We ran r2SCAN+rVV10 on Zn2InPN4 (Pmn2_1, orthorhombic) and found that its unit cell volume is 182.7 Å³, its number of atoms in the cell is 16 and its volume per atom is 11.42 Å³.